First-principles data

* KBa4B3N6 (R-3m, No. 166): r²SCAN density ρ 4.36 g/cm^3, ΔE vs. competing phases 8 meV atom⁻¹, cohesive energy 5.14 eV per atom
* ThAg2P2 (P-3m1): r²SCAN density ρ 8.03 g/cm^3, ΔE vs. competing phases 2 meV atom⁻¹, cohesive energy 4.46 eV per atom
* Ta4NiSi (P4/mcc, No. 124): r²SCAN density ρ 14.23 g/cm^3, cohesive energy 7.30 eV per atom, N(E_F) 0.69 per eV per atom
* Tl4TaS4Br (I-4, No. 82): rev-vdW-DF2 density ρ 6.26 g/cm^3
* RbAuBr3 (C2/m), no spin: r2SCAN+rVV10 density ρ 5.33 g/cm^3, cohesive energy 2.76 eV per atom
* NaTiVO5 (Cc): r²SCAN density ρ 3.36 g/cm^3, ΔE vs. competing phases 3 meV atom⁻¹, cohesive energy 5.89 eV per atom
* Ta3B2As2 (P-6m2, No. 187): PBE density ρ 12.30 g/cm^3, ΔE vs. competing phases 93 meV atom⁻¹, cohesive energy 6.70 eV per atom, N(E_F) 0.30 per eV per atom
* AuSbTe (C2/m, No. 12): r2SCAN+rVV10 density ρ 9.56 g/cm^3, ΔE vs. competing phases 21 meV atom⁻¹, cohesive energy 3.13 eV per atom, N(E_F) 0.30 per eV per atom
* GdPd7B (F-43m, No. 216): r²SCAN density ρ 11.05 g/cm^3, ΔE vs. competing phases 3 meV atom⁻¹, cohesive energy 4.84 eV per atom, N(E_F) 0.40 per eV per atom
* ordered LiBr0.75Cl0.25 (Pm-3m, No. 221): r2SCAN+rVV10 density ρ 3.27 g/cm^3, ΔE vs. competing phases 11 meV atom⁻¹, cohesive energy 3.35 eV per atom
* Ac5Pt3 (P6_3/mcm, No. 193): r2SCAN+rVV10 density ρ 11.58 g/cm^3, ΔE vs. competing phases 59 meV atom⁻¹, cohesive energy 5.59 eV per atom, N(E_F) 0.87 per eV per atom
* Rb2FeCl4 (I4/mmm, No. 139): r2SCAN+U density ρ 3.02 g/cm^3, ΔE vs. competing phases -11 meV atom⁻¹
* Mg5Ti2Si2C (P-3m1, No. 164): r²SCAN density ρ 2.71 g/cm^3, ΔE vs. competing phases 155 meV atom⁻¹, cohesive energy 3.75 eV per atom, N(E_F) 0.36 per eV per atom
* TlPbI3 (Cmcm): r2SCAN+rVV10 density ρ 6.48 g/cm^3, ΔE vs. competing phases -1 meV atom⁻¹, cohesive energy 2.70 eV per atom; vs lab value: density = 6.44 g/cm³ (X-ray density from unit cell)
* NbNiAl (Cmcm): PBE density ρ 6.94 g/cm^3, ΔE vs. competing phases -13 meV atom⁻¹, cohesive energy 5.52 eV per atom, N(E_F) 1.09 per eV per atom
* SrNiIn2 (Cmcm, No. 63): r²SCAN density ρ 6.64 g/cm^3, cohesive energy 3.23 eV per atom, N(E_F) 0.468 per eV per atom